Computed values

## CdIn2GeAs4 (I-42m)
r²SCAN+rVV10 results
effective mass of electrons in the (001) plane: 0.026 m_e
electron effective mass along [001]: 0.019 m_e

## P-6m2 TaN(10-10) on F-43m TiNiSn(100)
r²SCAN+rVV10 with HSE06 band edges results
remark: this method failed a lab check: a barrier's change between two metals on one substrate
electron Schottky barrier: 0.233 eV
hole Schottky barrier: 0.362 eV

## Nb2W6Mo3 (C2/m)
PET-OMAD-S (machine-learned potential) results
ΔEf: -0.02 eV per atom

## Ti5CuSb3 (P63/mcm), molybdenum substitutional on titanium (8-fold site), 1/20 substitution
hybrid DFT (HSE06) results
density of states N(E) averaged over approximately EF ± 0.4 eV: 0.457 states/eV per atom

## Ba2SrTeO6 (R-3), O vacancy
DD-RSH-CAM results
remark: further charges may be stable
charge-state transition level (2+/0) referenced to the VBM: 3.78 eV
charge-state transition level (2+/0) under the CBM: 3.22 eV

## Ba2MnNbO6 (Pnma)
r²SCAN+U results
mean net atomic charge of Ba from Bader analysis: 1.59 e
mean net atomic charge of Mn from Bader analysis: 1.84 e
mean net atomic charge of Nb from Bader analysis: 2.79 e
mean net atomic charge of O from Bader analysis: -1.30 e

## Ni5Al2Ge (I4/mmm)
DFT (r2SCAN) results
optical absorption per unit volume of a small spherical particle in water between 400 and 700 nm: 22 μm²/μm³
optical absorption per unit volume of a small spherical particle in water between 700 and 1350 nm: 4.8 μm²/μm³

## Fe2CoSi (I-4m2)
PBEsol+DMFT results
maximum PM-phase persistent d-shell moment: 2.421 μB
maximum equal-time d-shell moment: 2.661 μB

## KAc(CN2)2 (I422)
DFT (r2SCAN) results
mean net atomic charge of K from Bader analysis: 0.81 e
mean net atomic charge of Ac from Bader analysis: 2.30 e
mean net atomic charge of C from Bader analysis: 1.69 e
mean net atomic charge of N from Bader analysis: -1.62 e

## La2GaSe (R-3m)
DFT (r2SCAN) results
density of states N(E) averaged over approximately EF ± 0.2 eV: 0.493 states/eV per atom
isotropically averaged Drude plasma energy: 2.919 eV
ħω_p,ab: 3.229 eV
Drude plasma energy ħω_p along the c axis: 2.169 eV
direction-averaged ρλ: 26.02 10⁻¹⁶ Ω m²
in-plane ρλ product: 21.30 10⁻¹⁶ Ω m²

## NiCu5Zn6 (Immm)
DFT (r2SCAN) results
bulk resistivity times mean free path along the axis where the product is largest: 9.32 ×10⁻¹⁶ Ω m²

## Ru2HfSb (P4/mmm)
DFT (r2SCAN) results
ε1 at 633 nm: 19
optical dielectric constant (imaginary part, 633 nm): 18